When Cu2TlGaSe4 (I-42m) is calculated with DFT (PBEsol), the lowest optical phonon frequency at Γ (imaginary shown as negative) is 47.72 1/cm.
When SrCuBe2F8 (C2/m) is calculated with r2SCAN meta-GGA, the total magnetic moment per atom is 0.08 μ_B/atom.
We ran r²SCAN+rVV10 with HSE06 band edges on the point defect Mg_Al in AlSb (at the allowed chemical potentials that minimize its formation energy) and found that its formation energy ΔE_f with the Fermi level at the center of the bandgap is 0.21 eV.
When LaScGe (P4/nmm) is calculated with r2SCAN meta-GGA, the interband ε_2 at 3 eV is 12 and the interband ε_2 at 5 eV is 7.6.
We ran r²SCAN+rVV10 on Hg2SnSe4 (I-42m) and found that its conduction-band density-of-states effective mass is 0.10 m0, its N_C (300 K) is 8.2e+17 cm⁻³, its energy offset of the second conduction band from the first is 1.61 eV, its effective mass of a hole (m*_h) is 0.61 m0, its hole density-of-states effective mass is 1.2 m0 and its valence-band effective DOS at 300 K is 3.1e+19 cm⁻³.
When Sr3Ca3SnS8 (R-3m) (uniaxial [11-20] strain of -3%) is calculated with r2SCAN meta-GGA, the static dielectric constant κ is 10.1.
When Ac2NiO4 (I4/mmm) is calculated with r²SCAN+U, the per-axis rms displacement of Ni atoms from equilibrium at 0 K is 0.040 Å, the per-axis rms displacement of Ac atoms from equilibrium at 0 K is 0.030 Å and the per-axis rms displacement of O atoms from equilibrium at 0 K is 0.064 Å.
When CaPd9Hg2 (R-3m) is calculated with r2SCAN meta-GGA, the total magnetic moment per atom is 0.00 μ_B/atom.
We ran r²SCAN+U on CuV2(PO4)3 (C2) and found that its fractional change in magnetic moment per fractional change in volume is -0.24 and its K is 137 GPa.
When Ca3Al2Si4 (C2/m) is calculated with r2SCAN meta-GGA, the EFG V_zz (Al) is 1.65 ×10²¹ V/m², the electric field gradient asymmetry η at the aluminum nucleus is 0.64, the Al quadrupolar coupling magnitude is 5.85 MHz and the highest NQR transition frequency for Al is 1.64 MHz.
When the point defect Ge_B in PbB4O7 (Pmn2_1) (4b lattice site, (x, y, z) = (0.12, 0.67, 0.49), growth limit where this defect forms most easily) is calculated with r²SCAN with HSE06 band edges (remark: further charges may be stable), the formation energy in the 0 charge state with the Fermi level at the valence band maximum is 3.84 eV, the formation energy in the -1 charge state with the Fermi level at the valence band maximum is 7.31 eV, the formation energy in the -2 charge state with the Fermi level at the valence band maximum is 12.94 eV and the formation energy in the -3 charge state with the Fermi level at the valence band maximum is 18.46 eV.
We ran RPA@r²SCAN on ordered Si0.75Ge0.25N (Pm) and found that its E_form is -0.68 eV per atom.